DFT results

At the r2SCAN shifted to the HSE06 gap level, CaMg$_{30}$NbO$_{32}$ (space group P4/mmm, #123) shows a calculated onset energy in excess of the band gap E$_g$ of 1.30 eV, an absorption threshold for vertical transitions at α = 10 μm⁻¹ of 4.78 eV, an α$_{direct}$ at λ = 589 nm of 0.0061 per μm and an ideal solar conversion efficiency of a 0.5 micron thick PV cell without phonon-assisted absorption of 0.7 %. According to r²SCAN, TiGeSi (space group Cmcm) has a Ti RMS displacement per axis at 0 K of 0.039 Å, a Ge RMS displacement per axis at 0 K of 0.039 Å and a Si RMS displacement per axis at 0 K of 0.048 Å. At the PBEsol level, P replacing S in Li$_6$S$_2$Se (space group C2/m, #12) (site fraction 1/8) shows a total magnetization of the cell of 0.999 Bohr magnetons and a largest single-site spin moment (m$_{max}$) of 0.271 Bohr magnetons. At the r²SCAN level, SrMn$_2$C$_2$ (space group I4/mmm, #139) shows a ρ × λ (worst axis) of 188 ×10⁻¹⁶ Ω m². At the HSE06 level, K2Ti2S5 (space group C2/c) shows a calculated band-gap energy of 2.2 eV. At the HSE06 level, Ge$_3$As$_2$Se$_6$ (space group R$\bar{3}$m, #166) shows a calculated minimum direct band gap of 0.59 eV and a calculated E$_{gap}$ with SO coupling of 0.55 eV. According to r²SCAN, HfRuAl (space group Cmcm, #63) has a partial DOS of Hf 5d states at E$_F$ per eV and Hf atom of 0.50, a partial DOS of Ru 4d states at E$_F$ per eV and Ru atom of 0.41 and a partial DOS of Al 3p states at E$_F$ per eV and Al atom of 0.40. According to r²SCAN, Zr$_3$Ir$_2$PdZn$_2$Al (space group Amm2, #38) has an imaginary part of the dielectric constant due to interband transitions at 0.5 eV of 119, an imaginary part of the dielectric constant due to interband transitions at 0.75 eV of 48, an imaginary part of the dielectric constant due to interband transitions at 1 eV of 30, an imaginary part of the dielectric constant due to interband transitions at 1.25 eV of 21, an imaginary part of the dielectric constant due to interband transitions at 1.5 eV of 16 and an imaginary part of the dielectric constant due to interband transitions at 2 eV of 22. According to r²SCAN, Ba$_2$MnP$_2$ (space group Ibam, #72) has a ⟨μ$_{spin}$(Mn)⟩ including induced moments of 4.73 Bohr magnetons. According to r2SCAN+rVV10, RbCeGaS4 (space group P21/m) has an electron effective mass m$_n$* (density of states) of 26 m₀, a CB effective density of states at 300 K of 3.3e+21 cm^-3, a gap to the next-higher conduction band of 0.00 eV, an effective hole mass of 0.66 m₀, a m$_h$* (DOS) of 1.2 m₀ and an effective valence band density of states (300 K) of 3.4e+19 cm^-3. According to r²SCAN, Yb2Ni3B6 (space group Cmmm) (remark: metallic, and in good metals electrons carry most of the heat) has a B/G of 1.32, a longitudinal sound velocity v$_L$ of 6.60 km s⁻¹, a transverse speed of sound of 4.05 km s⁻¹, an average sound velocity of 4.47 km s⁻¹, a Debye characteristic temperature of 613 K and a κ$_L$,min of 1.7 W m-1 K-1. At the r²SCAN level, Sr$_6$YRh(BO$_3$)$_6$ (space group R$\bar{3}$, #148) (for T = 600 K) shows a κ$_L$ along a of 1.2 W m-1 K-1, a phonon thermal conductivity along b of 1.2 W m-1 K-1 and a lattice thermal conductivity along the c axis of 1.5 W m-1 K-1. According to HSE06 with spin–orbit coupling, electrons in BaHf(PO$_4$)$_2$ (space group P$\bar{3}$m1, #164) has a thermopower S with 1e+18 carriers/cm³ at 600 K of -552 μV/K, a thermopower S with 1e+19 carriers/cm³ at 600 K of -356 μV/K, a thermopower S with 1e+20 carriers/cm³ at 600 K of -172 μV/K and a thermopower S with 1e+21 carriers/cm³ at 600 K of -42 μV/K. According to r2SCAN+rVV10, PrCd(110) (Pm$\bar{3}$m) on bismuth stannate (110) (Fd$\bar{3}$m) has a shortest nearest-neighbour distance across the interface of 2.19 Å and a dipole potential step across the interface of -0.69 eV. According to r2SCAN+rVV10, a (2 4 1)-oriented surface of P (space group C2/m, #12) has a surface formation energy of 0.1 J/m^2. At the r2SCAN+rVV10 level, BaAgTeF (space group P4/nmm, #129) shows an effective hole mass parallel to the ab plane of 0.46 m₀ and a c-axis hole mass m$_h$,c of 41 m₀. At the r²SCAN level, Ni$_3$Rh$_4$ (space group Cm, #8) shows a V/N of 13 Å^3/atom. According to r2SCAN+U, Mg$_2$InWO$_6$ (space group P1, #1) has an unsigned on-site spin magnetic moment (W, w/ SOC) of 0.40 Bohr magnetons and a net spin magnetic moment including spin–orbit interaction of 0.96 μB per formula unit. At the MACE-MPA-0 (machine-learned potential) level, MnZn$_6$ (space group Cmmm, #65) shows a bulk modulus B$_0$ of 72 GPa. At the r2SCAN with spin–orbit coupling level, ZrNiSi (space group Pnma, #62) (remark: The undoped crystal's own electrons and holes change the coefficient by 10 μV/K or more up to 10²¹ per cm³ at 300 K, up to 10²¹ at 600 K and up to 10²¹ at 900 K, and the second set's often at heavier doping and lower temperature too. Those values, of which some even have their sign reversed, hang on the overlap, and on giving electrons and holes the same relaxation time. HSE06 gives these bands no gap) shows an intrinsic carrier density at 300 K of 2.6e+20 cm^-3, an intrinsic carrier density at 600 K of 4.7e+20 cm^-3 and an intrinsic carrier density at 900 K of 8.5e+20 cm^-3. At the r²SCAN level, Y7InS5 (space group Cmcm) shows a minimum Y–S interatomic distance of 2.71 Å and a minimum Y–In interatomic distance of 3.09 Å. At the r2SCAN+rVV10 level, P2Te3 (space group C2/m) shows a formation energy from the elements of 0.1 eV/atom. At the r²SCAN level, LuNiAl (space group P$\bar{6}$2m, #189) shows a plasma frequency of 4.4 eV, a ⟨v_F²⟩^(1/2) of 0.46 ×10⁶ m/s, a spin-summed density of states at the Fermi energy of 0.62 per eV per atom, a λ$_e$-ph of 0.41, an electron–phonon transport coupling constant λ$_{tr}$ of 0.46 and a phonon energy ħω where cumulative λ$_{tr}$(ω) reaches λ$_{tr}$/2 of 13 meV. At the r²SCAN level, alpha-KYW$_2$O$_8$ shows an electric field gradient (EFG) V$_{zz}$ at potassium nuclei of 0.77 ×10²¹ V/m², an electric field gradient asymmetry η at the potassium nucleus of 0.06, a magnitude of the K quadrupole coupling constant of 1.12 MHz, a highest ν$_{NQR}$(K) of 0.559 MHz, an electric field gradient (EFG) V$_{zz}$ at yttrium nuclei of 6.81 ×10²¹ V/m² and an electric field gradient asymmetry η at the yttrium nucleus of 0.15. At the MACE-MPA-0 (machine-learned potential) level, Sr$_4$CdCuP$_2$As$_2$ (space group Pm, #6) shows a lowest optical phonon frequency at Γ (imaginary shown as negative) of 40.98 cm^-1. According to r2SCAN+rVV10, a (1 0 0)-oriented surface of Ba$_2$BiAlS$_5$ (space group Pnma, #62) (terminated by S over Bi, from the bulk band edges) has a valence band maximum below the vacuum level of 6.2 eV. At the r2SCAN+rVV10 level, Rb$_2$NaVSe$_4$ (space group Fddd, #70) shows a magnetization M of 0.0 Bohr magnetons per atom. According to r²SCAN, ZrZnIn (space group Cmmm, #65) has an imaginary part of the dielectric constant due to interband transitions at 0.5 eV of 45, an imaginary part of the dielectric constant due to interband transitions at 0.75 eV of 42, an imaginary part of the dielectric constant due to interband transitions at 1 eV of 30, an imaginary part of the dielectric constant due to interband transitions at 1.25 eV of 26, an imaginary part of the dielectric constant due to interband transitions at 1.5 eV of 22 and an imaginary part of the dielectric constant due to interband transitions at 2 eV of 14. At the r²SCAN level, Al2CrS4 (space group P-1) shows a T$_{CW}$ of -213 K. At the PBEsol level, Ni2PtAg3Bi6 (space group R-3) (+1% biaxial strain in the (0001) plane, other dimensions held) shows a lowest optical phonon frequency at Γ (imaginary shown as negative) of 53.61 cm^-1. According to r²SCAN, the 121Sb Mössbauer spectrum of Sc$_4$RuSb (space group P2$_1$/m, #11) has a Sb isomer shift relative to InSb of 1.75 mm/s, an electric quadrupole interaction parameter eQV_zz for antimony of -5.61 mm/s, an electric field gradient (EFG) V$_{zz}$ at antimony nuclei of 12.8 ×10²¹ V/m² and an electric field gradient asymmetry η at the antimony nucleus of 0.42. At the r2SCAN+U and HSE06 level, MgMnF$_5$ (space group P$\bar{1}$, #2) shows a centre of the most intense infrared absorption band of 611 cm^-1, an intensity of the strongest IR band of 496 km/mol, a total infrared intensity of 2252 km/mol and a highest polar LO phonon frequency of 760 cm^-1.